[perturbation theory (r2SCAN+U)] VCuO₃ (P1̄, no. 2), temperature: 600, bands: hse06, carriers: electrons, doping: 19: clamped-ion permittivity ε∞ used for AMSET transport calculations = 6.0